When Rb3Cr4F12 (No. 166) is calculated with r2SCAN+U, the theoretical density is 4.07 g/cm^3.